Simulation summary

With DFT-PBEsol, we obtain for ZrTaSi in Ima2 a ρ(300 K) of 26 μΩ-cm.
Calculations on AlB2-type lutetium diboride with DFT (r2SCAN) yield a ρ(300 K) of 10 μΩ-cm.
Calculations on ZrGa2 in Cmmm with DFT-PBEsol yield a ρ(300 K) of 20 μΩ-cm.
With DFT (r2SCAN), we obtain for ScAl3 (scandium trialuminide) in Pm-3m (same cell size and shape as ScPt3) a ρ(300 K) of 5 μΩ-cm.